NiAg2Si2O6 (Fdd2, #43); r2SCAN meta-GGA (remark: another spin order may be lower); magnetic moment: 2.00 μB/formula unit
NiTa2S6 (P-3m1, #164); r²SCAN+rVV10 (remark: the magnetic order is undecided); total spin moment: 1.28 μB per formula unit
AlLa3S6 (Cmc21, #36); r2SCAN meta-GGA; total magnetic moment: 0.00 μB per formula unit
B2 ZnMn; r2SCAN meta-GGA; total magnetic moment: 0.00 μB per formula unit
VLiNa2Cl6 (R3, #146); r²SCAN+U; net moment: 2.0 μB/formula unit
Ga3Ti5 (P63/mcm, #193); r2SCAN meta-GGA; total magnetic moment per formula unit: 1.77 μB
Al4Ni15Hf (P4/mmm, #123); r2SCAN meta-GGA; net magnetic moment: 3.40 μB per formula unit
Ni5PtCoMn3 (Pm, #6); BEEF-vdW (remark: another spin order may be lower); total magnetic moment: 14.97 μB per formula unit
CoCaS2O8 (C2/m, #12); AM05+U+SOC (remark: other calculations of this phase find no net moment); magnetic moment per formula unit: 3.00 μB
InPd2AgNi (Cm, #8); r2SCAN meta-GGA (remark: another spin order may be lower); magnetic moment: 1.27 μB per formula unit
GaBePa (P63/mmc, #194); r2SCAN meta-GGA; magnetic moment: 0.00 μB/formula unit
RhInMgO4 (Imma, #74); r2SCAN meta-GGA; total spin moment: 0.00 μB/formula unit